Calculated properties

With r2SCAN, against HSE06's band edges, we obtain for the point defect Cuᵢ in Ba₂Si₅N₈ (Pmn2₁, No. 31) a donor ionisation energy (EC − ED) of 0.59 eV, a distance of the deepest charge transition level from the closer band edge of 0.59 eV and an acceptor CTL w.r.t. VBM of 3.72 eV.

With r2SCAN, against HSE06's band edges, we obtain for interstitial Na in BiScO3 (C2/c) a donor ionisation energy (EC − ED) of 0.53 eV, an acceptor CTL w.r.t. VBM of 3.36 eV and a distance of the deepest charge transition level from the closer band edge of 0.53 eV.

Calculations on the point defect W_{Cu} in Cu₂GeTeS₂ (Imm2, No. 44) with r2SCAN, against HSE06's band edges yield a donor ionisation energy (EC − ED) of 0.44 eV, an acceptor CTL w.r.t. VBM of 0.56 eV, a distance of the deepest charge transition level from the closer band edge of 0.44 eV, a photon energy ħω_max at the maximum of the defect emission band of 0.00 eV and a classical energy barrier to non-radiative capture at the defect of 0.00 eV.

Calculations on the point defect Nb_{Te} in Ga₇Te₁₀ (R32, No. 155) with r2SCAN+rVV10, against HSE06's band edges yield a donor ionisation energy (EC − ED) of 0.84 eV, an acceptor CTL w.r.t. VBM of 0.74 eV and a distance of the deepest charge transition level from the closer band edge of 0.74 eV.

Calculations on the point defect Cr_{Si} in 2H-SiC with r2SCAN, against HSE06's band edges yield a donor ionisation energy (EC − ED) of 2.76 eV, an acceptor CTL w.r.t. VBM of 2.60 eV and a distance of the deepest charge transition level from the closer band edge of 0.56 eV.